[PET-MAD-S 1.6 (machine-learned potential)] Cd6S2TeSe3 [Cm]: conventional cell volume (24 atoms) = 687.0 Å³